lonsdaleite-type elemental tin
functional: DFT-PBE
unit cell volume (4 atoms): 147.0 Å³

Ga2Al3P5 (space group R3m)
functional: DFT-r2SCAN
unit cell volume (hexagonal axes): 613.2 Å³
number of formula units Z: 3

ScGaWO6 (space group P-31c)
functional: MACE-MPA-0+D3(BJ) (machine-learned potential)
unit-cell volume (Z = 2): 200.5 Å³

PdZr$_3$Ni$_2$Si$_3$ (space group P3m1)
functional: DFT-PBE
conventional cell volume: 158.9 Å³
number of formula units Z: 1

Sn$_4$SSe$_2$Te (space group P4mm)
functional: DFT (LDA)
unit cell volume: 212.8 Å³
number of formula units Z: 1

Pd4CuSn (space group C2/m)
functional: DFT-r2SCAN
conventional cell volume (Z = 2): 182.0 Å³

Ba$_6$Ni$_5$Se$_{15}$ (space group R32)
functional: DFT-r2SCAN
volume of the unit cell (hexagonal axes): 2024 Å³
number of formula units Z: 3

rock-salt lanthanum monophosphide (space group Fm$\bar{3}$m)
functional: DFT-PBE
unit cell volume: 221.4 Å³
number of formula units Z: 4

Ba7In2P2 (space group Cmmm)
functional: DFT-r2SCAN
volume of the unit cell (Z = 2): 930.4 Å³

Ti$_3$C (space group P$\bar{3}$m1)
functional: DFT-PBEsol
conventional cell volume: 220.2 Å³
number of atoms in the cell: 16

SbB$_2$P$_3$ (space group P3m1)
functional: DFT-PBE
cell volume V (6 atoms): 95.62 Å³

IrSbS (space group Pca21)
functional: DFT-PBEsol
unit cell volume: 219.0 Å³
number of atoms in the cell: 12

Pb2ZrSnO6 (space group Pmm2)
functional: DFT-PBEsol
volume of the conventional unit cell: 140.8 Å³
number of atoms in the cell: 10

Cs$_2$NiO$_2$ (space group I4/mmm)
functional: r²SCAN+U+rVV10
volume of the unit cell: 254.8 Å³
number of formula units Z: 2
volume per atom: 25.48 Å³

MgCdAsCl (space group P$\bar{6}$m2)
functional: PW91
cell volume V (Z = 1): 106.0 Å³

B2 MnPd
functional: DFT-PBEsol
remark: not the ground state
unit cell volume (2 atoms): 28.91 Å³

BaSr$_2$Ru$_3$O$_9$ (space group Cmmm)
functional: MS2
unit cell volume: 372.9 Å³
number of atoms in the cell: 30

Al$_2$SbP (space group R$\bar{3}$m)
functional: DFT-PBE
unit cell volume (hexagonal axes): 238.6 Å³
number of atoms in the cell: 12

SrAl$_2$Ge$_2$ (space group P$\bar{3}$m1)
functional: DFT-r2SCAN
conventional cell volume (5 atoms): 115.5 Å³

SrZr4C3N2 (space group R-3m)
functional: DFT-r2SCAN
unit cell volume (hexagonal axes): 409.8 Å³
number of formula units Z: 3

Zr2CoNi (space group P21/m)
functional: DFT-r2SCAN
volume of the conventional unit cell (8 atoms): 130.8 Å³

NiAl$_7$ (space group P$\bar{6}$m2)
functional: DFT-PBE
unit cell volume: 124.0 Å³
number of atoms in the cell: 8

Cu3Al2 (space group C2/m)
functional: RPBE
unit cell volume: 133.1 Å³
number of formula units Z: 2

Hf2CrMn (space group Fm-3m)
functional: DFT-PBEsol
unit-cell volume: 253.0 Å³
number of formula units Z: 4
volume per atom: 15.81 Å³

Co$_4$AlGa$_2$Ge (space group Pmmm)
functional: DFT-HSE06
remark: doubtful
unit cell volume: 94.32 Å³
number of atoms in the cell: 8

rock-salt yttrium mononitride
functional: HSE12
volume of the conventional unit cell: 116.0 Å³
number of formula units Z: 4

Al$_4$SbN$_3$ (space group P2$_1$)
functional: r²SCAN+D3(BJ)-ATM
unit-cell volume (16 atoms): 227.2 Å³
volume per atom: 14.20 Å³

Ti$_2$Zn$_5$Al (space group Pbam)
functional: DFT-r2SCAN
cell volume V (16 atoms): 234.6 Å³

ZnBe$_2$N$_2$ (space group R$\bar{3}$m)
functional: DFT-r2SCAN
conventional cell volume (hexagonal axes): 132.9 Å³
number of atoms in the cell: 15
volume per atom: 8.860 Å³

Sr$_2$Fe$_2$O$_5$ (space group Pmmm)
functional: r²SCAN+U
cell volume (Z = 1): 115.7 Å³

YIn$_5$Bi$_2$O$_{14}$ (space group C2/m)
functional: SevenNet-0 (machine-learned potential)
unit cell volume (Z = 2): 595.5 Å³

Al$_3$GaS$_4$F$_4$ (space group P3m1)
functional: HSE06+D3
volume of the unit cell (12 atoms): 235.6 Å³